First-principles data

Crystal	Space group	Theory	Remark	Result
BaPd$_2$SbAs	I4/mmm	r2SCAN	-	total spin moment 0.00 μB per formula unit
Zr4Co3Si	Pm	r2SCAN	-	total spin moment 0.6 μB per formula unit
TmNiSb	F-43m	PBEsol	other calculations of this phase find no net moment	net moment 1.70 μB/formula unit
CuTe (copper monotelluride)	F-43m	r2SCAN+rVV10	-	magnetic moment per formula unit 0.00 μB
PtCo$_2$NiGe$_2$	Pmm2	r2SCAN	another spin order may be lower	net moment per formula unit 2.08 μB
SrCu$_4$Sn$_2$	I4/mcm	r2SCAN	-	total magnetic moment per formula unit 0.00 μB
(H$_3$O)MgF$_3$·6H$_2$O	R3	r2SCAN+D3	-	total magnetic moment 0.00 μB per formula unit
YScCo4Si2B2	P4/mmm	r2SCAN	-	magnetic moment 0.00 μB per formula unit